Calculated properties

Calculations on Pt5Ga2Al (Pbam) with DFT-r2SCAN yield a density of states at the Fermi level of 0.27 per eV per atom. Calculations on C49-TiSi2 on In2AsP(001) with DFT-r2SCAN yield an interfacial energy per unit area (γ_int) of 0.48 J/m^2.